BaAlAu2Zn (space group I-4m2) was studied in HSE, where its energy of formation equals -0.54 eV/atom.
Ba3LaO4 (space group C2/m, no. 12) was studied in WC, where its energy of formation equals -2.88 eV/atom.
TaWAl6 (space group C2/m, no. 12) was studied in rev-vdW-DF2 (remark: doubtful: it includes the strain energy of another functional's geometry), where its energy of formation equals -0.21 eV/atom.
Within HSE06+D3(BJ), a freestanding sheet of VPt3S2Se6 (space group Pm, no. 6) (1 ML) (remark: doubtful: it includes the strain energy of another functional's geometry) is found to have an energy of formation of -0.34 eV/atom.
Within SCAN, Al3B5N5As3 (space group P3m1, no. 156) (remark: doubtful: it includes the strain energy of another functional's geometry) is found to have an energy of formation of -0.16 eV/atom.
Within r²SCAN, Sc3S4 (space group C2/m) is found to have an energy of formation of -2.22 eV/atom.
SrAgGa2 (space group R-3m, no. 166) was studied in r²SCAN, where its energy of formation equals -0.35 eV/atom.
Within r²SCAN, Co2Cu7 (space group P-31m) is found to have an energy of formation of 0.08 eV/atom.
FeNiCu2 (space group Pmm2) was studied in r²SCAN, where its energy of formation equals 0.04 eV/atom.
Be4AlO4N (space group R-3m, no. 166) was studied in r2SCANh, where its energy of formation equals -2.66 eV/atom.
VCuIn (space group P4/nmm, no. 129) was studied in PET-OMat-S (machine-learned potential), where its energy of formation equals 0.06 eV/atom.
A freestanding sheet of ThSe2Cl2 (space group C2/m, no. 12) (1 ML) was studied in rVV10, where its energy of formation equals -1.64 eV/atom.
Within r²SCAN, AgCuB2Se4 (space group P222_1, no. 17) is found to have an energy of formation of -0.13 eV/atom.
C19H13BrOS (space group P-1, no. 2) was studied in r2SCAN+rVV10, where its energy of formation equals -0.02 eV/atom.
Sr2SeI2 (space group P-3m1) was studied in vdW-DF2, where its energy of formation equals -2.12 eV/atom.
Cu2MgSiSe2S2 (space group C2) was studied in r2SCANh, where its energy of formation equals -0.79 eV/atom.
Within r2SCAN+rVV10, NaLiSn2Br6 (space group R3, no. 146) is found to have an energy of formation of -1.17 eV/atom.
Within r2SCAN+rVV10, K3TlCl6 (space group P2_1/c, no. 14) is found to have an energy of formation of -1.79 eV/atom.
Pt3Ti2CuAl6 (space group Cmmm, no. 65) was studied in LAK (remark: doubtful: it includes the strain energy of another functional's geometry), where its energy of formation equals -0.72 eV/atom.
Ru2O2IBr3 (space group P1, no. 1) was studied in DFT-LDA, where its energy of formation equals -1.11 eV/atom.
Ru2Pt (space group I4/mmm, no. 139) was studied in SOGGA, where its energy of formation equals -0.01 eV/atom.
MgZrNi2 (space group Fm-3m, no. 225) was studied in HSE, where its energy of formation equals -0.31 eV/atom.
Within r2SCAN+rVV10, LaHgBiO (space group P4/nmm) (remark: doubtful: it includes the strain energy of another functional's geometry) is found to have an energy of formation of -1.74 eV/atom.
Within r²SCAN, YZr2N3 (space group P-3m1, no. 164) is found to have an energy of formation of -1.96 eV/atom.